Computed values

r2SCAN+rVV10 run on K3HSe2O8 [C2/c, No. 15] finished: shear modulus of elasticity = 17 GPa, E = 42 GPa
r2SCAN+rVV10 run on SnMgTe2 [P3m1, No. 156] finished: shear modulus of elasticity = 13.1 GPa, E = 35.1 GPa, negative ratio of transverse to axial strain = 0.34, crystal density = 4.90 g/cm^3, bulk modulus = 35.7 GPa, universal anisotropic index = 0.83
r2SCAN+rVV10 run on Sr5Bi2Sb2 [Cmce] finished: shear modulus of elasticity = 18.4 GPa, E = 46.9 GPa, negative ratio of transverse to axial strain = 0.27, crystal density = 5.61 g/cm^3, bulk modulus = 34.4 GPa, universal anisotropic index = 0.78
r2SCAN run on Pd4IrY5 [P4/mmm, No. 123] finished: shear modulus of elasticity = 33.9 GPa, E = 91.7 GPa, negative ratio of transverse to axial strain = 0.35, crystal density = 8.35 g/cm^3, bulk modulus = 103 GPa, universal anisotropic index = 0.07
r2SCAN run on Pt4PdCo [P4/mmm, No. 123] finished: shear modulus of elasticity = 83.4 GPa, E = 224 GPa, negative ratio of transverse to axial strain = 0.35, crystal density = 17.9 g/cm^3, bulk modulus = 242 GPa, universal anisotropic index = 0.78
r2SCAN+U run on Sr2NiRuO6 [Fm-3m] finished: shear modulus of elasticity = 73.7 GPa, E = 191 GPa, negative ratio of transverse to axial strain = 0.29, crystal density = 5.95 g/cm^3, bulk modulus = 154 GPa, universal anisotropic index = 0.03
r2SCAN run on V2ZrSrO8 [C2/m, No. 12] finished: shear modulus of elasticity = 31.6 GPa, E = 80.0 GPa, negative ratio of transverse to axial strain = 0.26, crystal density = 3.66 g/cm^3, bulk modulus = 47.4 GPa, universal anisotropic index = 1.4
r2SCAN run on Ti2ZrHfAs2 [I4mm, No. 107] finished: shear modulus of elasticity = 78 GPa, E = 198 GPa
r2SCAN run on Ir2Y7Se2 [Imm2, No. 44] finished: shear modulus of elasticity = 35.4 GPa, E = 91.3 GPa, negative ratio of transverse to axial strain = 0.29, crystal density = 7.00 g/cm^3, bulk modulus = 71.1 GPa, universal anisotropic index = 0.34
r2SCAN run on SrCu2Si [R-3m] finished: shear modulus of elasticity = 37.4 GPa, E = 95.2 GPa, negative ratio of transverse to axial strain = 0.27, crystal density = 5.16 g/cm^3, bulk modulus = 66.9 GPa, universal anisotropic index = 2.5
r2SCAN+U run on Hf2ZnCu4AgCs4F24 [C2/m, No. 12] finished: shear modulus of elasticity = 17 GPa, E = 44 GPa
r2SCAN run on La2AuN [Cmcm] finished: shear modulus of elasticity = 31.6 GPa, E = 84.3 GPa, negative ratio of transverse to axial strain = 0.34, crystal density = 9.05 g/cm^3, bulk modulus = 84.1 GPa, universal anisotropic index = 0.47
r2SCAN run on Ti4N3 [C2/m] finished: shear modulus of elasticity = 134 GPa, E = 337 GPa
r2SCAN run on Pt3Ir2Rh4 [C2/m, No. 12] finished: shear modulus of elasticity = 148 GPa, E = 380 GPa, negative ratio of transverse to axial strain = 0.29, crystal density = 17.8 g/cm^3, bulk modulus = 298 GPa, universal anisotropic index = 0.18
r2SCAN run on Ga5Er3O12 [Ia-3d, No. 230] finished: shear modulus of elasticity = 92.9 GPa, E = 238 GPa, negative ratio of transverse to axial strain = 0.28, crystal density = 7.62 g/cm^3, bulk modulus = 183 GPa, universal anisotropic index = 0.02; vs expt.: density = 7.49 g/cm³ (garnet)
r2SCAN+U run on VMn2O5 [C2/c, No. 15] finished: shear modulus of elasticity = 55 GPa, E = 142 GPa
r2SCAN+rVV10 run on Rb2TeSe2 [Cmc21, No. 36] finished: shear modulus of elasticity = 11.6 GPa, E = 28.7 GPa, negative ratio of transverse to axial strain = 0.24, crystal density = 4.40 g/cm^3, bulk modulus = 18.4 GPa, universal anisotropic index = 0.16
r2SCAN+rVV10 run on SnMnCs2Te4 [Fddd, No. 70] finished: shear modulus of elasticity = 6.0 GPa, E = 15.6 GPa, negative ratio of transverse to axial strain = 0.31, crystal density = 4.81 g/cm^3, bulk modulus = 13.2 GPa, universal anisotropic index = 0.92
r2SCAN run on Ga3IrNb2 [P63/mmc, No. 194] finished: shear modulus of elasticity = 91.5 GPa, E = 237 GPa, negative ratio of transverse to axial strain = 0.30, crystal density = 10.6 g/cm^3, bulk modulus = 193 GPa, universal anisotropic index = 0.07
r2SCAN+U run on TiHfCa2O6 [R3, No. 146] finished: shear modulus of elasticity = 66 GPa, E = 172 GPa
r2SCAN run on Ti6FeAs2 [P-62m] finished: shear modulus of elasticity = 79.1 GPa, E = 200 GPa, negative ratio of transverse to axial strain = 0.26, crystal density = 5.86 g/cm^3, bulk modulus = 139 GPa, universal anisotropic index = 0.28
r2SCAN+rVV10 run on defect chalcopyrite Al2ZnTe4 finished: shear modulus of elasticity = 23 GPa, E = 56 GPa
r2SCAN run on Al3MgLiH12 [P21/c, No. 14] finished: shear modulus of elasticity = 10.1 GPa, E = 23.6 GPa, negative ratio of transverse to axial strain = 0.16, crystal density = 0.99 g/cm^3, bulk modulus = 10.7 GPa, universal anisotropic index = 0.44
r2SCAN run on GaNaP [C2/m, No. 12] finished: shear modulus of elasticity = 22 GPa, E = 56 GPa
r2SCAN run on AlCu5P [P4/mmm, No. 123] finished: shear modulus of elasticity = 55.6 GPa, E = 147 GPa, negative ratio of transverse to axial strain = 0.32, crystal density = 7.01 g/cm^3, bulk modulus = 139 GPa, universal anisotropic index = 0.86
r2SCAN+U run on ScGeMoO6 [P42nm, No. 102] finished: shear modulus of elasticity = 114 GPa, E = 293 GPa, negative ratio of transverse to axial strain = 0.29, crystal density = 5.31 g/cm^3, bulk modulus = 232 GPa, universal anisotropic index = 0.97
r2SCAN run on Sn2CuRh2 [Pmma, No. 51] finished: shear modulus of elasticity = 43.3 GPa, E = 119 GPa, negative ratio of transverse to axial strain = 0.37, crystal density = 9.82 g/cm^3, bulk modulus = 156 GPa, universal anisotropic index = 6.0
r2SCAN+rVV10 run on Bi3La [I4/mmm, No. 139] finished: shear modulus of elasticity = 11.5 GPa, E = 32.4 GPa, negative ratio of transverse to axial strain = 0.41, crystal density = 10.2 g/cm^3, bulk modulus = 55.7 GPa, universal anisotropic index = 11
r2SCAN run on Bi2Pd15Y3 [P4/mmm, No. 123] finished: shear modulus of elasticity = 52 GPa, E = 139 GPa
r2SCAN+U run on Al4Fe2Zn3O12 [C2/m, No. 12] finished: shear modulus of elasticity = 97.4 GPa, E = 252 GPa, negative ratio of transverse to axial strain = 0.29, crystal density = 4.87 g/cm^3, bulk modulus = 201 GPa, universal anisotropic index = 0.64
r2SCAN+U run on NbMnBa2O6 [I4/mmm, No. 139] finished: shear modulus of elasticity = 87.8 GPa, E = 219 GPa, negative ratio of transverse to axial strain = 0.25, crystal density = 6.39 g/cm^3, bulk modulus = 138 GPa, universal anisotropic index = 0.38
r2SCAN run on CaGe [Cmcm, No. 63] finished: shear modulus of elasticity = 37.7 GPa, E = 91.0 GPa, negative ratio of transverse to axial strain = 0.21, crystal density = 3.80 g/cm^3, bulk modulus = 51.6 GPa, universal anisotropic index = 0.12